Simulation summary

With DFT-r2SCAN, we obtain for the potassium thallium oxide KTlO2 (space group R-3m) a unit cell volume (hexagonal axes, 12 atoms) of 188.5 Å³ and a volume per atom of 15.71 Å³. With MACE-MPA-0 (machine-learned potential), we obtain for Sc5ZrIn4 intermetallic (space group P4/mmm) (remark: doubtful: it relaxed to a cell whose proportions differ from the given one's by over 8%) a unit cell volume of 229.1 Å³, a number of formula units Z of 1 and a volume per atom of 22.91 Å³. With TM, we obtain for TiNH (space group F-43m) a unit cell volume (Z = 4) of 101.6 Å³. Calculations on Pb3IBrF4 (space group I4mm) with r2SCAN+rVV10 yield a conventional cell volume of 390.1 Å³ and a number of atoms in the cell of 18. Calculations on Cr2NiPt6 intermetallic (space group Fmmm) with DFT-r2SCAN yield a unit cell volume (Z = 4) of 515.5 Å³. With PET-OMAD-S (machine-learned potential), we obtain for Ga4PSb3 (space group Amm2) a unit cell volume of 419.6 Å³ and a number of formula units Z of 2. Calculations on the barium magnesium gallium nitride BaMg2Ga2N4 (space group P4/m) with r2SCAN+rVV10 yield a unit-cell volume of 238.5 Å³ and a number of formula units Z of 2. With DFT-r2SCAN, we obtain for RbNa2 intermetallic (space group Fd-3m) a unit cell volume of 1286 Å³ and a number of atoms in the cell of 24. Calculations on delafossite CuRhO2 (space group R-3m) with r2SCAN+U yield a cell volume V (hexagonal axes, Z = 3) of 140.9 Å³ and a volume per atom of 11.74 Å³. Calculations on Al5P2As3 (space group I-4m2) with DFT-r2SCAN yield a conventional cell volume of 438.4 Å³ and a number of atoms in the cell of 20. With SevenNet-l3i5+D3(BJ) (machine-learned potential), we obtain for ferroelectric LiTaO3 (space group R3c) a unit cell volume (hexagonal axes) of 318.8 Å³, a number of atoms in the cell of 30 and a volume per atom of 10.63 Å³. With DFT-PBEsol, we obtain for Ir4Pt5 intermetallic (space group I4/mmm) a volume of the unit cell (18 atoms) of 261.9 Å³. With DFT-r2SCAN, we obtain for the dysprosium gold cadmium germanide Dy2AuCd2Ge3 (space group P63/mmc) a unit cell volume of 355.5 Å³ and a number of formula units Z of 2. Calculations on Pr6Fe13Cd intermetallic (space group I4/mcm) with DFT-r2SCAN yield a volume of the conventional unit cell of 1578 Å³ and a number of formula units Z of 4. Calculations on Ti2Ru3Al intermetallic (space group P4/mmm) with DFT-PBEsol yield a unit cell volume of 82.92 Å³, a number of atoms in the cell of 6 and a volume per atom of 13.82 Å³. With PBE+D3(BJ), we obtain for CuPt-ordered GaAs0.5Sb0.5 (space group R3m) a volume of the conventional unit cell (hexagonal axes) of 310.6 Å³ and a number of atoms in the cell of 12. With DFT-PBEsol, we obtain for wurtzite BP (space group P63mc) a unit cell volume (4 atoms) of 46.18 Å³. Calculations on Rh (space group R-3m) with r2SCAN-L yield a conventional cell volume (hexagonal axes, 9 atoms) of 126.6 Å³ and a volume per atom of 14.07 Å³. With DFT-PBE, we obtain for Tm2Ru3Fe12Co2 intermetallic (space group R-3m) a unit-cell volume (hexagonal axes) of 772.9 Å³ and a number of atoms in the cell of 57. With DFT (LDA), we obtain for NaH (space group Fm-3m) a conventional cell volume of 103.6 Å³ and a number of atoms in the cell of 8. Calculations on ZrSnSSe3 (space group Pmn21) with r2SCAN+D3(BJ) yield a unit cell volume of 307.6 Å³ and a number of formula units Z of 2. With DFT-PBEsol, we obtain for Nb3Mo3CuAl intermetallic (space group R3) a volume of the conventional unit cell (hexagonal axes, 24 atoms) of 373.7 Å³ and a volume per atom of 15.57 Å³. With MACE-MPA-0 (machine-learned potential), we obtain for NbTaCSi (space group Pmm2) a cell volume (Z = 1) of 58.13 Å³. With DFT-r2SCAN, we obtain for MnAg2Au5 intermetallic (space group I4/mmm) a unit cell volume of 274.9 Å³, a number of formula units Z of 2 and a volume per atom of 17.18 Å³. Calculations on WHfS2Te2 (space group P-3m1) with rev-vdW-DF2 yield a unit cell volume (Z = 2) of 266.8 Å³ and a volume per atom of 22.23 Å³. With r2SCANh, we obtain for the magnesium bismuth oxide Mg4Bi2O (space group I4/mmm) a unit cell volume (14 atoms) of 281.9 Å³. With DFT-r2SCAN, we obtain for Ti3Mo3C2N4 (space group P-3m1) a cell volume V (Z = 1) of 121.9 Å³ and a volume per atom of 10.16 Å³. With r2SCAN+D3(BJ), we obtain for Zr2CS2 (space group I4/mmm) a unit cell volume (10 atoms) of 207.2 Å³. With r2SCAN+rVV10, we obtain for CrAlS3 (space group Cmc21) a unit-cell volume of 385.9 Å³, a number of atoms in the cell of 20 and a volume per atom of 19.30 Å³. Calculations on ordered Hg0.75Cd0.25S (space group P-43m) with DFT-PBEsol yield a unit cell volume of 202.8 Å³ and a number of atoms in the cell of 8. With PET-MAD-S 1.6 (machine-learned potential), we obtain for CsBrF2 (space group R-3m) (remark: doubtful: it relaxed to a cell whose proportions differ from the given one's by over 8%) a unit-cell volume (hexagonal axes) of 368.5 Å³, a number of formula units Z of 3 and a volume per atom of 30.71 Å³. With r2SCAN+rVV10, we obtain for HfSn4Se10 (space group P-3m1) a cell volume V (Z = 1) of 392.9 Å³.